Within r²SCAN+rVV10, LiGeS2 [R-3m] is found to have an unscreened plasma frequency along a of 4.30 eV, a b-axis plasma frequency of 4.30 eV, an ωp (E ∥ c) of 3.10 eV and a max. eigenvalue of the ωp tensor of 4.30 eV.
In3Te2 [P-3m1] was studied in r²SCAN+rVV10, where its unscreened plasma frequency along a equals 3.24 eV, its b-axis plasma frequency equals 3.24 eV, its ωp (E ∥ c) equals 3.16 eV and its max. eigenvalue of the ωp tensor equals 3.24 eV.
Ca4S3 [R-3m] was studied in r²SCAN+rVV10, where its unscreened plasma frequency along a equals 1.44 eV, its b-axis plasma frequency equals 1.44 eV, its ωp (E ∥ c) equals 0.59 eV and its max. eigenvalue of the ωp tensor equals 1.44 eV.